Calculated properties

Ti2AuZn6 (space group Cmmm) by r²SCAN → volume of the conventional unit cell 275.9 Å³, number of atoms in the cell 18
CoSn2 (space group I4/mcm) by SG4 → volume of the conventional unit cell 212.2 Å³, number of atoms in the cell 12
Pb5SnS3Se3 (space group Cm) by LDA → volume of the conventional unit cell (24 atoms) 624.3 Å³
Ag3P (space group Pm-3m) by optB88-vdW → volume of the conventional unit cell 114.3 Å³, number of atoms in the cell 4
Ga4Sb2S9 (space group P-3c1) by HSE → volume of the conventional unit cell 614.7 Å³, number of formula units Z 2
CsGeO6I (space group P312) by vdW-DF3-opt2 → volume of the conventional unit cell (9 atoms) 152.5 Å³, volume per atom 16.94 Å³
Sr3TaVO8 (space group R3m) by TM → volume of the conventional unit cell (hexagonal axes, 39 atoms) 579.1 Å³
Na5Ni3F18 (space group P312) by r²SCAN+U → volume of the conventional unit cell (Z = 1) 319.3 Å³
Nb6Cr5Al (space group Immm) by r²SCAN → volume of the conventional unit cell (24 atoms) 362.6 Å³
CaMg2Bi2 (space group P-3m1) by GGA-PBEsol → volume of the conventional unit cell (5 atoms) 147.5 Å³
rhombohedral zinc thioindate by r²SCAN+rVV10 → volume of the conventional unit cell (hexagonal axes, Z = 3) 476.9 Å³
Ni7AuAl4 (space group Pm) by HISS → volume of the conventional unit cell 140.7 Å³, number of atoms in the cell 12